Simulation summary

According to r²SCAN, monoclinic ordered W0.75Mo0.25 in P2/m has a plasma energy of 7.6 eV, a root mean square Fermi speed of 0.92 ×10⁶ m/s, a states of both spins at Fermi level of 0.41 per eV per atom, an electron phonon coupling lambda of 0.29, a transport electron phonon coupling of 0.28 and a phonon energy below which half of the transport coupling lies of 21 meV.
At the r²SCAN level, ZrGeTe in P4/nmm shows a plasma energy of 3.4 eV, a root mean square Fermi speed of 0.72 ×10⁶ m/s, a states of both spins at Fermi level of 0.21 per eV per atom, an electron phonon coupling lambda of 0.19, a transport electron phonon coupling of 0.21 and a phonon energy below which half of the transport coupling lies of 22 meV.
According to PBEsol with spin–orbit coupling, ZrI3 in P63/mcm has a plasma energy of 2.2 eV, a root mean square Fermi speed of 0.37 ×10⁶ m/s, a coupling weighted logarithmic mean phonon energy of 6.7 meV, a coupling weighted root mean square phonon energy of 8.9 meV, a lambda times mean square phonon energy of 35 meV² and a phonon energy below which half of lambda lies of 6.6 meV.
According to r²SCAN, rhombohedral La3MgNi8 in R3m has a plasma energy of 2.0 eV, a root mean square Fermi speed of 0.22 ×10⁶ m/s, a states of both spins at Fermi level of 0.51 per eV per atom, an electron phonon coupling lambda of 0.25, a transport electron phonon coupling of 0.26 and a phonon energy below which half of the transport coupling lies of 15 meV.
At the r²SCAN level, Ti2InN in P63/mmc shows a plasma energy of 3.4 eV, a root mean square Fermi speed of 0.34 ×10⁶ m/s, a states of both spins at Fermi level of 0.54 per eV per atom, an electron phonon coupling lambda of 0.44, a transport electron phonon coupling of 0.38 and a phonon energy below which half of the transport coupling lies of 30 meV.
According to r²SCAN, orthorhombic Al2CuMg in Cmcm has a plasma energy (a) of 6.9 eV, a plasma energy (b) of 5.5 eV and a plasma energy (c) of 7.1 eV.
According to PBEsol with spin–orbit coupling, tetragonal RhTa8 in I4/mmm has a plasma energy of 5.1 eV, a root mean square Fermi speed of 0.47 ×10⁶ m/s, a states of both spins at Fermi level of 0.78 per eV per atom, an electron phonon coupling lambda of 0.46, a transport electron phonon coupling of 0.46 and a phonon energy below which half of the transport coupling lies of 15 meV.